{"compound": "RhPt₂Pd", "space_group": "P4/mmm", "method": "PET-OMat-S (machine-learned potential)", "volume [Å³ per atom]": 15.1}
{"compound": "Tl3NdDy2Te6", "space_group": "C2/m", "method": "r²SCAN+rVV10", "electron density of states mass [m_e]": 2.5, "effective density of conduction states at 300 K [per cm³]": 1e+20, "distance to the next conduction band [eV]": 0.07, "hole mass [m_e]": 0.22, "hole density of states mass [m_e]": 0.22, "effective density of valence states at 300 K [per cm³]": 2.5e+18}